Calculated properties

Crystal	Symmetry	Theory	net spin moment [μB per atom]
BaBeNpN3	P-1	r2SCAN meta-GGA	0.33